Computed values

Compound; Space group; Method; Remark; Isotropically averaged linear thermal expansion coefficient (TEC) at 300 K [ppm/°C]; Grüneisen parameter at 300 K
SnPbTi2O6; I4mm; GGA-PBEsol; doubtful: two programs disagree under PBEsol; 6.592; 0.312